Calculated properties

compound	symmetry	method	cohesive energy by diffusion Monte Carlo [eV per atom]
MgAs₂	Pna2₁, orthorhombic	diffusion Monte Carlo on cohesion (with LDA's fixed nodes)	2.84